First-principles data

At the r²SCAN level, a (321) slab of Al₁₂Sr [I4/mmm] shows a surface energy of 0.89 J/m2.
At the r2SCAN+rVV10 level, Na₂KP [Pmmn] shows an electron mass (along c) of 0.15 m_e, an electron mass (along a) of 0.17 m_e and an electron mass (along b) of 0.17 m_e.
At the r²SCAN level, Al₂CoFe₂B₂ [Cmmm] shows a log moment slope with log volume of 1.34 and a hydrostatic bulk modulus of 195 GPa.
At the r2SCAN with HSE06 band edges level, S on As's site in PtSi3As2 [P1] (site 1a at 0.94 0.56 0.59, in the growth that favours it most) (remark: further charges may be stable) shows a formation energy with Fermi level in mid gap of 0.66 eV.
At the r²SCAN level, CdRbSbBr₃Cl₃ [P1] shows a mean electron effective mass of 1.15 m_e.
At the MACE-MPA-0 (machine-learned potential) level, Ru₄C₂SSe [P-6m2] shows a lowest optical phonon at the zone centre (negative if imaginary) of -35.38 cm⁻¹.
At the r2SCAN+rVV10 shifted to the HSE06 gap level, CaTlSBr [R3m] shows a refractive index at long wavelengths of 2.22, an electronic permittivity of 4.94, a refractive index at 589 nm of 2.34, a birefringence at long wavelengths of 0.031, a birefringence at 589 nm of 0.029 and a Abbe number of 14.
At the r²SCAN level, GaCoV₄C₂ [P-6m2] shows an electrons per atom (filled shells, V 3d) of 3.9, a band centre from the Fermi level (filled shells, V 3d) of -2.65 eV, an electrons per atom (filled shells, Co 3d) of 7.7, a band centre from the Fermi level (filled shells, Co 3d) of -2.30 eV, an electrons per atom (filled shells, Ga 4s) of 1.1 and a band centre from the Fermi level (filled shells, Ga 4s) of -6.65 eV.
At the r2SCAN+rVV10 with HSE06 band edges level, the Vac(Bi) defect in Bi₂AsS₂ [C2/m] (lattice site 4i, frac. coords [0.27, 0, 0.83]) (remark: further charges may be stable) shows a transition level above valence band (+1/-3) of 0.40 eV and a transition level below conduction band (+1/-3) of 0.27 eV.
According to r2SCAN+U shifted to the HSE06 gap, Mo₄UNa₄O₁₆ [I4₁/a] has a refractive index at long wavelengths of 1.90, an electronic permittivity of 3.59, a refractive index at 589 nm of 1.94, a birefringence at long wavelengths of 0.012, a birefringence at 589 nm of 0.012 and a Abbe number of 27.
According to r²SCAN, ZnCuLaSi₂ [I-4m2] has a volume of 17.7 Å³/atom.
According to r²SCAN, PbRaLi₂Se₄ [I-42m] (at the lattice parameters of Li₂RaGeSe₄) has a lowest optical phonon at the zone centre (negative if imaginary) of 51.49 cm⁻¹.